Computed values

DFT (r2SCAN) gives cubic BaTiO3 [Pm-3m] a cell volume (5 atoms) of 63.70 Å³.
PET-OMat-S (machine-learned potential) gives InGaAl2N4 [P3m1, no. 156] a cell volume (8 atoms) of 97.51 Å³.
DFT (r2SCAN) gives Sr2ScRh3 [Immm] a cell volume of 281.9 Å³ and a number of formula units Z of 2.
hybrid DFT (HSE06) gives PbMg2CdZn2Se6 [Cm, no. 8] a cell volume (Z = 2) of 638.8 Å³ and a volume per atom of 26.62 Å³.